crystal  symmetry  functional  remark  result
Pd2Tl3  P-3m1  HSE06  -  unit-cell volume 111.3 Å³; number of atoms in the cell 5
monoclinic Cs2I2OS5  Cm  PBEsol  -  unit cell volume 573.7 Å³; number of atoms in the cell 20
trigonal AlBaHSi  P-3m1  r2SCAN  -  unit cell volume 342.6 Å³; number of atoms in the cell 16; volume per atom 21.41 Å³
rhombohedral SnP3 (tin phosphide)  R-3m  r2SCAN  -  volume of the unit cell (hexagonal axes, Z = 6) 510.3 Å³
rhombohedral BaIrBr6 (barium iridium bromide)  R-3m  SevenNet-0 (machine-learned potential)  doubtful: it relaxed to a cell whose proportions differ from the given one's by over 8%  unit cell volume (hexagonal axes, 24 atoms) 802.2 Å³
SrCaTiSnO6  P4mm  PBEsol  -  unit cell volume 125.3 Å³; number of atoms in the cell 10
ZnCoS2  Pna21  r2SCAN+rVV10  -  unit-cell volume (16 atoms) 298.7 Å³
rhombohedral Cs2Ni3RhF12 (cesium nickel rhodium fluoride)  R-3m  r2SCAN+U  -  unit cell volume (hexagonal axes, 54 atoms) 824.6 Å³
rhombohedral NbWCo2 intermetallic  R3m  r2SCAN  -  unit cell volume (hexagonal axes) 819.0 Å³; number of atoms in the cell 60
tetragonal HfTiMoAu intermetallic  P4mm  r2SCAN+rVV10  -  volume of the unit cell 69.27 Å³; number of formula units Z 1
Lu2GeTe  I-42d  r2SCAN+D3(BJ)  -  volume of the conventional unit cell (Z = 4) 559.4 Å³; volume per atom 34.97 Å³
tetragonal Sr5Bi2O2 (strontium bismuth oxide)  P4/mmm  r2SCAN+rVV10  -  unit cell volume 256.7 Å³; number of atoms in the cell 9; volume per atom 28.52 Å³